Computed values

Compound, Symmetry, Method, Result
monoclinic La3RuIn, P21/m, DFT-r2SCAN, resistivity times mean free path along worst axis 35.4 ×10⁻¹⁶ Ω m²
orthorhombic YIrZn, Cmcm, DFT-r2SCAN, resistivity times mean free path along worst axis 26.8 ×10⁻¹⁶ Ω m²
monoclinic Ca6Ag3N, P21/c, DFT-r2SCAN, resistivity times mean free path along worst axis 61.1 ×10⁻¹⁶ Ω m²
orthorhombic Mg3Zn2Ga3, Cmcm, DFT-r2SCAN, resistivity times mean free path along worst axis 18.3 ×10⁻¹⁶ Ω m²
BaY2Se3, P-3m1, r2SCAN+rVV10, resistivity times mean free path along worst axis 29.1 ×10⁻¹⁶ Ω m²
rhombohedral Y4Pt3Ag, R-3m, DFT-r2SCAN, resistivity times mean free path along worst axis 13.3 ×10⁻¹⁶ Ω m²
trigonal YPt2In2, P-3m1, DFT-r2SCAN, resistivity times mean free path along worst axis 24.2 ×10⁻¹⁶ Ω m²
MnPd8Sn2, Immm, DFT-r2SCAN, resistivity times mean free path along worst axis 19.1 ×10⁻¹⁶ Ω m²
orthorhombic MgCuAs2, Fmmm, DFT-r2SCAN, resistivity times mean free path along worst axis 43.0 ×10⁻¹⁶ Ω m²
tetragonal CaLa2O2, I4/mmm, r2SCAN+rVV10, resistivity times mean free path along worst axis 75.7 ×10⁻¹⁶ Ω m²; spin polarisation of current -24 %
orthorhombic Ca3In11, Immm, DFT-r2SCAN, resistivity times mean free path along worst axis 22.4 ×10⁻¹⁶ Ω m²
orthorhombic ScPt2Cu, Pmmm, DFT-r2SCAN, resistivity times mean free path along worst axis 22.2 ×10⁻¹⁶ Ω m²